crystal & symmetry & theory & result \\
\hline
vanadium tin silicide (V$_6$SnSi) & Pm$\bar{3}$ & DFT (PBEsol) & unit cell volume (8 atoms) 109.1 Å³ \\
Li5Ni8Al5O18 & Cm & r2SCAN+U & volume of the unit cell 622.8 Å³; number of formula units Z 2 \\
Rb$_3$CsTeSSe$_4$ & Cm & MACE-MPA-0 (machine-learned potential) & volume of the conventional unit cell 764.9 Å³; number of atoms in the cell 20 \\
strontium bismuth tantalum oxide (Sr$_2$BiTaO$_6$) & R$\bar{3}$ & SevenNet-0 (machine-learned potential) & cell volume V (hexagonal axes, 30 atoms) 457.4 Å³ \\
cesium gold bromide (Cs$_3$Au$_2$Br) & P4/mmm & rev-vdW-DF2 & cell volume V (6 atoms) 238.2 Å³ \\
HfTa2O6F2 & Cmm2 & r2SCAN meta-GGA & unit cell volume (Z = 2) 276.5 Å³ \\
Na$_4$K$_2$RbCsSe$_4$ & I4mm & PET-OMat-S (machine-learned potential) & conventional cell volume (24 atoms) 763.2 Å³; volume per atom 31.80 Å³ \\
zinc molybdenum oxide (Zn$_2$MoO$_5$) & C2/m & r2SCAN meta-GGA & volume of the conventional unit cell (Z = 4) 441.9 Å³ \\
CdMgTe2 & P3m1 & DFT (PBE) & cell volume V (4 atoms) 141.5 Å³; volume per atom 35.37 Å³ \\
intermetallic MgTaIrZn & F$\bar{4}$3m & optPBE-vdW & unit cell volume 255.6 Å³; number of atoms in the cell 16 \\
Fe7C3 & Pnma & DFT-LDA & unit cell volume 332.8 Å³; number of atoms in the cell 40 \\
intermetallic PtNi$_2$ & Cmcm & MACE-MPA-0 (machine-learned potential) & cell volume V (12 atoms) 151.7 Å³; volume per atom 12.65 Å³ \\
B20 RuGe & P213 & r2SCAN0 & conventional cell volume (8 atoms) 111.0 Å³ \\
Cs2VF6 & I4/mmm & r2SCAN+U & unit-cell volume 363.4 Å³; number of atoms in the cell 18 \\
VP$_2$O$_7$ & P$\bar{1}$ & r2SCAN+U & conventional cell volume (20 atoms) 251.2 Å³ \\
intermetallic FeNi$_3$ & P$\bar{6}$m2 & r2SCAN meta-GGA & unit cell volume (Z = 1) 43.40 Å³ \\
hafnium titanium antimonide (HfTi$_2$Sb) & P2$_1$/m & DFT (PBEsol) & conventional cell volume 152.0 Å³; number of formula units Z 2 \\
intermetallic PtCu$_3$Al$_4$ & P4/mmm & r2SCAN meta-GGA & cell volume (Z = 1) 107.1 Å³; volume per atom 13.38 Å³ \\
Cu4In3AlO8 & C2/m & DFT (PBEsol) & volume of the unit cell 408.0 Å³; number of formula units Z 2; volume per atom 12.75 Å³ \\
iron cobalt boride (FeCoB$_2$) & Pmmn & r2SCAN meta-GGA & volume of the unit cell (8 atoms) 63.04 Å³ \\
TiFeCoSi & F-43m & MACE-MPA-0 (machine-learned potential) & volume of the conventional unit cell (Z = 4) 183.1 Å³; volume per atom 11.44 Å³ \\
C$_8$H$_8$O$_2$Te$_2$ & P$\bar{1}$ & r2SCAN+D3(BJ) & unit cell volume (Z = 1) 230.6 Å³ \\
KAg2ZrF8 & P-1 & r2SCAN meta-GGA & unit-cell volume 191.5 Å³; number of formula units Z 1; volume per atom 15.96 Å³ \\
cobalt bismuth sulfide (CoBiS$_3$) & C2/m & r2SCAN+rVV10 & unit cell volume (Z = 4) 437.4 Å³; volume per atom 21.87 Å³ \\